Simulation summary

crystal  symmetry  system  method  longest Te bond length in the first coordination shell [Å]  change in cell volume [%]
ordered TiSbTe0.5Se0.5  Imm2  1.5 GPa  r2SCAN  2.964  -1.816